Crystal; Space group; Method; Result
CaSmNiO4; I4mm; DFT (r2SCAN); "conventional cell volume 164.6 Å³; number of formula units Z 2; volume per atom 11.76 Å³"
HfTi3Si3Ge; Pm; PET-OMAD-S (machine-learned potential); "conventional cell volume 122.9 Å³; number of formula units Z 1"
C2H4Bi4; Cc; r²SCAN+D3(BJ); "conventional cell volume 829.1 Å³; number of formula units Z 4"
Ca2Ru3O8; R3m; DFT (r2SCAN); "conventional cell volume (hexagonal axes, Z = 3) 490.6 Å³; volume per atom 12.58 Å³"
Y2GeO5; C2/c; PET-OMat-S (machine-learned potential); conventional cell volume (64 atoms) 931.2 Å³
P2S3; P2_1; r²SCAN+rVV10; "conventional cell volume (Z = 2) 236.6 Å³; volume per atom 23.66 Å³"
BaNa2S2; P-3m1; PBE+D3(BJ); "conventional cell volume 134.4 Å³; number of formula units Z 1"
TiSiC2; R3m; SOGGA; conventional cell volume (hexagonal axes, 12 atoms) 138.3 Å³
La2Fe2Zn3Bi; Cmcm; DFT (PBE); "conventional cell volume 687.4 Å³; number of atoms in the cell 32; volume per atom 21.48 Å³"
CoNi2Ge6; I4/mmm; MACE-MPA-0 (machine-learned potential); conventional cell volume (Z = 2) 283.3 Å³
Hf4Zn2Ga5; P2/m; HISS; conventional cell volume (Z = 1) 191.1 Å³
Co4Ge3Sb6Te3; R-3; DFT (r2SCAN); "conventional cell volume (hexagonal axes) 2117 Å³; number of formula units Z 6"
B2 PtAl; -; DFT (r2SCAN); "conventional cell volume 28.80 Å³; number of atoms in the cell 2"
BeHf4Zr2Cl12; P1; r²SCAN+rVV10; "conventional cell volume 431.5 Å³; number of atoms in the cell 19"
zinc blende BeO; -; WC; "conventional cell volume 55.45 Å³; number of atoms in the cell 8"
ScHgIn2; P4/mmm; optPBE-vdW; "conventional cell volume 91.82 Å³; number of atoms in the cell 4"
ZrScAl6; Fm-3m; DFT (r2SCAN); "conventional cell volume 545.1 Å³; number of formula units Z 4"
BaSr3O4; Pm-3m; DFT (r2SCAN); "conventional cell volume 146.5 Å³; number of atoms in the cell 8"
K2Au2Se3; C2/c; r²SCAN+rVV10; conventional cell volume (Z = 4) 809.5 Å³
In31RuTe16S32; Cm; r²SCAN+rVV10; conventional cell volume (Z = 2) 4906 Å³
La4Al3InO4; I4mm; DFT (r2SCAN); "conventional cell volume (24 atoms) 548.9 Å³; volume per atom 22.87 Å³"
Zr3WN6; Ia-3; DFT (r2SCAN); "conventional cell volume 998.4 Å³; number of formula units Z 8; volume per atom 12.48 Å³"
LaNiGeN; P4/nmm; DFT (PBEsol); conventional cell volume (8 atoms) 125.2 Å³
YMnTe4; P4/nmm; r²SCAN+rVV10; "conventional cell volume 368.2 Å³; number of formula units Z 2"
PtPdNi2; Cmmm; PET-OMat-S (machine-learned potential); "conventional cell volume 105.9 Å³; number of atoms in the cell 8; volume per atom 13.24 Å³"
SrPd4Sb2; P42/mnm; DFT (r2SCAN); "conventional cell volume 282.2 Å³; number of formula units Z 2; volume per atom 20.16 Å³"
YLuPBi; R3m; MACE-MPA-0 (machine-learned potential); "conventional cell volume (hexagonal axes, 12 atoms) 310.8 Å³; volume per atom 25.90 Å³"
HfNb3O8; Pmm2; DFT (PBE); conventional cell volume (Z = 1) 130.2 Å³
CaGa2Te4; I-4; DFT (r2SCAN); conventional cell volume (14 atoms) 480.1 Å³
W3MoSSe7; P3m1; GFN1-xTB (tight binding); "conventional cell volume 225.4 Å³; number of formula units Z 1; volume per atom 18.78 Å³"
Zr7AlN2; Fm-3m; BLYP; "conventional cell volume 768.9 Å³; number of formula units Z 4"
ZrMoN2; P-6m2; DFT (PBEsol); "conventional cell volume (4 atoms) 43.49 Å³; volume per atom 10.87 Å³"